DFT results

GGA-PBE run on NbTiO4 (I-4m2) finished: unit cell volume (12 atoms) = 150.4 Å³, volume per atom = 12.53 Å³
PET-OMAD-S (machine-learned potential) run on YCo2Ge2 (No. 139) finished: unit cell volume = 152.2 Å³, number of formula units Z = 2, volume per atom = 15.22 Å³
HSEsol run on Pd2AlPb3 (No. 42) finished: unit cell volume (Z = 4) = 501.6 Å³
SevenNet-l3i5+D3(BJ) (machine-learned potential) run on karrooite (MgTi2O5) (No. 63) finished: unit cell volume = 366.6 Å³, number of formula units Z = 4
GGA-PBE run on α-Ti (P63/mmc) finished: unit cell volume = 35.00 Å³, number of atoms in the cell = 2
r2SCAN meta-GGA run on Cu2Zr2O5 (No. 2) finished: unit cell volume = 833.8 Å³, number of formula units Z = 8
PET-MAD-S 1.6 (machine-learned potential) run on TiTa (No. 156) finished: unit cell volume (6 atoms) = 107.7 Å³
EAM (force field) run on Ti2PtCuAl2 (P-6m2) finished: unit cell volume (Z = 1) = 95.76 Å³
GGA-PBEsol run on Y3InN (Pm-3m) finished: unit cell volume = 107.8 Å³, number of atoms in the cell = 5
r2SCAN meta-GGA run on Sr2SnO4 (No. 70) finished: unit cell volume (Z = 8) = 989.0 Å³, volume per atom = 17.66 Å³
optB88-vdW run on α-Hf finished: unit cell volume (2 atoms) = 44.79 Å³
r2SCAN meta-GGA run on ScGaS3 (No. 36) finished: unit cell volume = 450.6 Å³, number of formula units Z = 4
r2SCAN+D4 run on C3H3S2Br (No. 11) finished: unit cell volume (18 atoms) = 288.2 Å³, volume per atom = 16.01 Å³
GGA-PBEsol run on Li2SnO3 (No. 36) finished: unit cell volume (24 atoms) = 286.5 Å³
r2SCAN meta-GGA run on WRu4 (No. 87) finished: unit cell volume = 140.3 Å³, number of atoms in the cell = 10
MACE-MPA-0+D3(BJ) (machine-learned potential) run on BaZnOTe (No. 186) finished: unit cell volume = 203.3 Å³, number of formula units Z = 2, volume per atom = 25.41 Å³
GGA-PBE run on Na2MnTeO6 (P-31c) finished: unit cell volume = 248.6 Å³, number of atoms in the cell = 20
SevenNet-0 (machine-learned potential) run on Cs3AuO (Pm-3m) finished: unit cell volume (Z = 1) = 199.3 Å³
r2SCAN+SOC run on ordered WSi0.25Ge1.75 (No. 44) finished: unit cell volume (24 atoms) = 356.6 Å³
HISS run on NbW2Mo9 (No. 71) finished: unit cell volume (Z = 2) = 373.7 Å³, volume per atom = 15.57 Å³
SevenNet-0 (machine-learned potential) run on AuNiAgIn (No. 22) finished: unit cell volume (16 atoms) = 271.6 Å³
r2SCAN meta-GGA run on GaP finished: unit cell volume = 162.3 Å³, number of formula units Z = 4
GGA-PBEsol run on CdMg3S3Te (No. 160) finished: unit cell volume (hexagonal axes) = 609.5 Å³, number of atoms in the cell = 24
PET-OMat-S (machine-learned potential) run on MoCoSi (No. 62) finished: unit cell volume (Z = 4) = 151.3 Å³
HSE06+D3 run on YWN3 (No. 15) finished: unit cell volume (40 atoms) = 572.0 Å³, volume per atom = 14.30 Å³
SCAN+rVV10 run on Ti2PtNiGe2 (No. 160) finished: unit cell volume (hexagonal axes) = 284.7 Å³, number of atoms in the cell = 18
r2SCAN meta-GGA run on AgCo3CrS5 (No. 160) finished: unit cell volume (hexagonal axes) = 543.9 Å³, number of formula units Z = 3
MACE-MPA-0 (machine-learned potential) run on Ti2RhN (No. 166) finished: unit cell volume (hexagonal axes, Z = 3) = 150.1 Å³
DFT-LDA run on ZrPtSSe3 (No. 156) finished: unit cell volume = 127.2 Å³, number of formula units Z = 1
MACE-MPA-0 (machine-learned potential) run on Ba2HgIn2O6 (No. 166) finished: unit cell volume (hexagonal axes) = 663.4 Å³, number of atoms in the cell = 33
HSE06 hybrid DFT run on chalcopyrite CdGeAs2 finished: unit cell volume (16 atoms) = 405.3 Å³
PET-MAD-S 1.6 (machine-learned potential) run on LiHg2TlSe3S (No. 8) finished: unit cell volume = 441.9 Å³, number of formula units Z = 2